Calculated properties

With r²SCAN, we obtain for PbAl2Te4 (I422) a clamped-ion permittivity ε∞ computed with the r2SCAN functional of 10.90.
Calculations on KCdAs (P6_3/mmc) with r²SCAN yield a clamped-ion permittivity ε∞ computed with the r2SCAN functional of 11.59.
With r²SCAN, we obtain for FrBaCl3 (I4/mcm) a clamped-ion permittivity ε∞ computed with the r2SCAN functional of 2.53.
Calculations on ZnAl2Se4 (Amm2) with r²SCAN yield a clamped-ion permittivity ε∞ computed with the r2SCAN functional of 5.75.